First-principles data

At the DFT (r2SCAN) level, Fe3Rh4In (P4/mmm) shows a principal component of the electric field gradient at the rhodium site of 0.89 ×10²¹ V/m², an electric field gradient asymmetry η at the rhodium nucleus of 0.58, a principal component of the electric field gradient at the indium site of 0.48 ×10²¹ V/m², an electric field gradient asymmetry η at the indium nucleus of 0.00, a magnitude of e²qQ/h at the In site of 8.92 MHz and a position of the highest-frequency peak in the indium NQR spectrum of 1.49 MHz.
According to DFT (r2SCAN), Cs3Ag2ScF9 (P-3m1) has a principal component of the electric field gradient at the silver site of -0.18 ×10²¹ V/m², an electric field gradient asymmetry η at the silver nucleus of 0.00, a principal component of the electric field gradient at the scandium site of 0.30 ×10²¹ V/m², an electric field gradient asymmetry η at the scandium nucleus of 0.00, a magnitude of e²qQ/h at the Sc site of 1.59 MHz and a position of the highest-frequency peak in the scandium NQR spectrum of 0.341 MHz.
According to DFT (r2SCAN), CsVF6 (R-3m) has a principal component of the electric field gradient at the cesium site of 5.14 ×10²¹ V/m², an electric field gradient asymmetry η at the cesium nucleus of 0.00, a magnitude of e²qQ/h at the Cs site of 0.426 MHz, a position of the highest-frequency peak in the cesium NQR spectrum of 0.091 MHz, a principal component of the electric field gradient at the vanadium site of -0.056 ×10²¹ V/m² and an electric field gradient asymmetry η at the vanadium nucleus of 0.00.
According to DFT (r2SCAN), Na2MgZrS4 (P2/m) has a principal component of the electric field gradient at the magnesium site of 0.57 ×10²¹ V/m², an electric field gradient asymmetry η at the magnesium nucleus of 0.18, a magnitude of e²qQ/h at the Mg site of 2.75 MHz, a position of the highest-frequency peak in the magnesium NQR spectrum of 0.820 MHz, a principal component of the electric field gradient at the zirconium site of -5.51 ×10²¹ V/m² and an electric field gradient asymmetry η at the zirconium nucleus of 0.08.
According to r2SCAN+rVV10, VF5 (Pnma) has a principal component of the electric field gradient at the vanadium site of -7.05 ×10²¹ V/m², an electric field gradient asymmetry η at the vanadium nucleus of 0.57, a magnitude of e²qQ/h at the V site of 8.86 MHz and a position of the highest-frequency peak in the vanadium NQR spectrum of 1.83 MHz.
At the DFT (r2SCAN) level, Nb14WAu (Cmmm) shows a principal component of the electric field gradient at the tungsten site of 34.3 ×10²¹ V/m².
At the r2SCAN+rVV10 level, BiSb3Te6 (R3m) shows a principal component of the electric field gradient at the bismuth site of 4.89 ×10²¹ V/m², an electric field gradient asymmetry η at the bismuth nucleus of 0.00, a magnitude of e²qQ/h at the Bi site of 49.9 MHz and a position of the highest-frequency peak in the bismuth NQR spectrum of 8.32 MHz.
At the r2SCAN+rVV10 level, Rb3Y3ZrTe8 (R-3m) shows a principal component of the electric field gradient at the rubidium site of -3.74 ×10²¹ V/m², an electric field gradient asymmetry η at the rubidium nucleus of 0.35, a magnitude of e²qQ/h at the Rb site of 12.1 MHz, a position of the highest-frequency peak in the rubidium NQR spectrum of 6.16 MHz, a principal component of the electric field gradient at the yttrium site of -0.86 ×10²¹ V/m² and an electric field gradient asymmetry η at the yttrium nucleus of 0.12.
According to DFT (r2SCAN), Ti4MoFe3 (P4/mmm) has a principal component of the electric field gradient at the molybdenum site of 1.98 ×10²¹ V/m², an electric field gradient asymmetry η at the molybdenum nucleus of 0.00, a magnitude of e²qQ/h at the Mo site of 1.05 MHz and a position of the highest-frequency peak in the molybdenum NQR spectrum of 0.316 MHz.
According to DFT (r2SCAN), Ag4SbSe (P4/mmm) has a principal component of the electric field gradient at the silver site of 1.56 ×10²¹ V/m², an electric field gradient asymmetry η at the silver nucleus of 0.53, a principal component of the electric field gradient at the antimony site of -8.33 ×10²¹ V/m², an electric field gradient asymmetry η at the antimony nucleus of 0.00, a magnitude of e²qQ/h at the Sb site of 109 MHz and a position of the highest-frequency peak in the antimony NQR spectrum of 32.8 MHz.
According to DFT (r2SCAN), WFeB (P-62m) has a principal component of the electric field gradient at the tungsten site of 10.9 ×10²¹ V/m², an electric field gradient asymmetry η at the tungsten nucleus of 0.07, a principal component of the electric field gradient at the iron site of 2.26 ×10²¹ V/m² and an electric field gradient asymmetry η at the iron nucleus of 0.58.
At the r2SCAN+rVV10 level, Tl2BaGeBr6 (P21/c) shows a principal component of the electric field gradient at the thallium site of -5.60 ×10²¹ V/m², an electric field gradient asymmetry η at the thallium nucleus of 0.69, a principal component of the electric field gradient at the barium site of 3.20 ×10²¹ V/m², an electric field gradient asymmetry η at the barium nucleus of 0.66, a magnitude of e²qQ/h at the Ba site of 18.3 MHz and a position of the highest-frequency peak in the barium NQR spectrum of 9.76 MHz.
According to r2SCAN+rVV10, K4EuP2S8 (Ibam) has a principal component of the electric field gradient at the europium site of 3.90 ×10²¹ V/m², an electric field gradient asymmetry η at the europium nucleus of 0.56, a magnitude of e²qQ/h at the Eu site of 85.3 MHz, a position of the highest-frequency peak in the europium NQR spectrum of 24.3 MHz, a principal component of the electric field gradient at the phosphorus site of 1.29 ×10²¹ V/m² and an electric field gradient asymmetry η at the phosphorus nucleus of 0.40.
At the DFT (r2SCAN) level, BaZn2GaAl (I-4m2) shows a principal component of the electric field gradient at the aluminum site of -2.05 ×10²¹ V/m², an electric field gradient asymmetry η at the aluminum nucleus of 0.00, a magnitude of e²qQ/h at the Al site of 7.27 MHz and a position of the highest-frequency peak in the aluminum NQR spectrum of 2.18 MHz.
At the r2SCAN+rVV10 level, InHfTe2 (P-3m1) shows a principal component of the electric field gradient at the indium site of 2.58 ×10²¹ V/m², an electric field gradient asymmetry η at the indium nucleus of 0.00, a magnitude of e²qQ/h at the In site of 48.2 MHz, a position of the highest-frequency peak in the indium NQR spectrum of 8.04 MHz, a principal component of the electric field gradient at the hafnium site of -8.16 ×10²¹ V/m² and an electric field gradient asymmetry η at the hafnium nucleus of 0.00.
At the DFT (r2SCAN) level, MnRh2Al8 (Immm) shows a principal component of the electric field gradient at the manganese site of 1.81 ×10²¹ V/m², an electric field gradient asymmetry η at the manganese nucleus of 0.15, a magnitude of e²qQ/h at the Mn site of 14.4 MHz, a position of the highest-frequency peak in the manganese NQR spectrum of 4.30 MHz, a principal component of the electric field gradient at the rhodium site of -5.18 ×10²¹ V/m² and an electric field gradient asymmetry η at the rhodium nucleus of 0.58.
According to r2SCAN+U, AcCrOsO6 (P312) has a principal component of the electric field gradient at the chromium site of -1.67 ×10²¹ V/m², a magnitude of e²qQ/h at the Cr site of 6.07 MHz, a position of the highest-frequency peak in the chromium NQR spectrum of 3.06 MHz, a principal component of the electric field gradient at the actinium site of -16.2 ×10²¹ V/m² and an electric field gradient asymmetry η at the actinium nucleus of 0.61.
At the r2SCAN+rVV10 level, La6AlTe2 (P-62m) shows a principal component of the electric field gradient at the aluminum site of -1.91 ×10²¹ V/m², an electric field gradient asymmetry η at the aluminum nucleus of 0.21, a magnitude of e²qQ/h at the Al site of 6.77 MHz, a position of the highest-frequency peak in the aluminum NQR spectrum of 2.01 MHz, a principal component of the electric field gradient at the tellurium site of 0.35 ×10²¹ V/m² and an electric field gradient asymmetry η at the tellurium nucleus of 0.50.
At the DFT (r2SCAN) level, K2CeAs2O6 (P-3m1) shows a principal component of the electric field gradient at the arsenic site of -24.5 ×10²¹ V/m², an electric field gradient asymmetry η at the arsenic nucleus of 0.00, a magnitude of e²qQ/h at the As site of 185 MHz, a position of the highest-frequency peak in the arsenic NQR spectrum of 92.3 MHz, a principal component of the electric field gradient at the oxygen site of 9.29 ×10²¹ V/m² and an electric field gradient asymmetry η at the oxygen nucleus of 0.12.
According to r2SCAN+rVV10, Na2LiTaSe4 (P-42m) has a principal component of the electric field gradient at the selenium site of 1.14 ×10²¹ V/m² and an electric field gradient asymmetry η at the selenium nucleus of 0.18.
At the DFT (r2SCAN) level, Sc4RuZnGa2 (R-3m) shows a principal component of the electric field gradient at the ruthenium site of 1.71 ×10²¹ V/m², an electric field gradient asymmetry η at the ruthenium nucleus of 0.00, a magnitude of e²qQ/h at the Ru site of 19.0 MHz, a position of the highest-frequency peak in the ruthenium NQR spectrum of 5.70 MHz, a principal component of the electric field gradient at the zinc site of -1.60 ×10²¹ V/m² and an electric field gradient asymmetry η at the zinc nucleus of 0.00.
According to DFT (r2SCAN), SrCdInGa2 (I-4m2) has a principal component of the electric field gradient at the strontium site of 2.24 ×10²¹ V/m², an electric field gradient asymmetry η at the strontium nucleus of 0.00, a magnitude of e²qQ/h at the Sr site of 16.5 MHz, a position of the highest-frequency peak in the strontium NQR spectrum of 2.75 MHz, a principal component of the electric field gradient at the cadmium site of -7.05 ×10²¹ V/m² and an electric field gradient asymmetry η at the cadmium nucleus of 0.00.
At the r2SCAN+rVV10 level, TlSrPSe4 (P21/m) shows a principal component of the electric field gradient at the phosphorus site of 0.48 ×10²¹ V/m² and an electric field gradient asymmetry η at the phosphorus nucleus of 0.81.
According to DFT (r2SCAN), VMo2S4 (C2/c) has a principal component of the electric field gradient at the vanadium site of -1.95 ×10²¹ V/m², an electric field gradient asymmetry η at the vanadium nucleus of 0.45, a magnitude of e²qQ/h at the V site of 2.45 MHz and a position of the highest-frequency peak in the vanadium NQR spectrum of 0.514 MHz.